PtRh2Te6 [P-31m] | r2SCAN+rVV10 | Drude plasma frequency 4.68 eV | root mean square (RMS) electron velocity on the Fermi surface 7.52 ×10⁵ m/s | product of resistivity and mean free path 18.3 ×10⁻¹⁶ Ω m² | ωp,min 3.87 eV | largest intraband plasma frequency 5.04 eV | product of bulk resistivity and mean free path (ρ0λ) along the optimal axis 16.0 ×10⁻¹⁶ Ω m²